First-principles data

WNi5Cu2 (I4/mmm, no. 139)
functional: r2SCAN
reflectivity for light of wavelength 450 nm: 64 %
reflectivity for light of wavelength 550 nm: 66 %
reflectivity for light of wavelength 633 nm: 68 %
reflectivity for light of wavelength 650 nm: 68 %

BaPd2Sb2 (P4/nmm, no. 129)
functional: r2SCAN
worst-axis ρ0λ: 70.0 ×10⁻¹⁶ Ω m²

AuGeP (C2, no. 5), CB electrons
functional: HSE06+SOC
Seebeck coefficient at 300 K and a carrier concentration of 1e+18 cm⁻³: -353 μV/K
Seebeck coefficient at 300 K and a carrier concentration of 1e+19 cm⁻³: -180 μV/K
Seebeck coefficient at 300 K and a carrier concentration of 1e+20 cm⁻³: -79 μV/K
Seebeck coefficient at 300 K and a carrier concentration of 1e+21 cm⁻³: -49 μV/K

Ga3SbNAs3 (Amm2, no. 38)
functional: PET-MAD-S 1.6 (machine-learned potential)
lowest zone-center optical phonon frequency (negative if imaginary): 33.46 1/cm